When trigonal PbGe8Si3 in P3m1 is calculated with GGA-PBEsol, the cell volume V is 279.1 Å³ and the number of atoms in the cell is 12. We ran EAM (force field) on L10 CoNi and found that its cell volume V (Z = 1) is 23.96 Å³. When orthorhombic MnGa2SbO8 in Cmmm is calculated with GGA-PBEsol, the cell volume V is 244.6 Å³ and the number of atoms in the cell is 24. We ran r²SCAN on orthorhombic BeH(BH4) in I212121 and found that its cell volume V (Z = 4) is 242.5 Å³ and its volume per atom is 8.660 Å³. We ran GGA-PBEsol on wurtzite-stannite Cu2CdGeS4 in Pmn21 and found that its cell volume V (Z = 2) is 310.2 Å³. When hexagonal Zr3N2S in P63/mmc is calculated with r²SCAN, the cell volume V is 166.0 Å³ and the number of atoms in the cell is 12. When cubic Ti7TaFe8 in Pm-3m is calculated with r²SCAN, the cell volume V is 208.6 Å³, the number of atoms in the cell is 16 and the volume per atom is 13.04 Å³. We ran GGA-PBEsol on CoAuSn8 in C222 and found that its cell volume V is 471.8 Å³ and its number of atoms in the cell is 20. We ran GGA-PBE on rocksalt indium(III) antimonide and found that its cell volume V is 230.9 Å³, its number of atoms in the cell is 8 and its volume per atom is 28.86 Å³. When orthorhombic AgCuZn in Imma is calculated with GGA-PBEsol, the cell volume V (Z = 4) is 182.9 Å³. When tetragonal KClF in I4/mmm is calculated with MS0, the cell volume V (12 atoms) is 266.5 Å³. When monoclinic Ca2Hf3O8 in C2/m is calculated with r²SCAN, the cell volume V is 364.3 Å³ and the number of formula units Z is 2. We ran r²SCAN+rVV10 on Ca7Sb3N2 in I4/mmm and found that its cell volume V is 586.8 Å³ and its number of atoms in the cell is 24. When orthorhombic Cd2GeSe4 in Ama2 is calculated with GGA-PBEsol (remark: doubtful: it relaxed to a cell whose proportions differ from the given one's by over 8%), the cell volume V is 753.8 Å³ and the number of atoms in the cell is 28. We ran OFR2 on cubic ZrAg3S4 in P-43m and found that its cell volume V is 218.9 Å³, its number of formula units Z is 1 and its volume per atom is 27.36 Å³. We ran r²SCAN+rVV10 on MgAl2As2 in R-3m and found that its cell volume V (hexagonal axes) is 318.8 Å³ and its number of formula units Z is 3.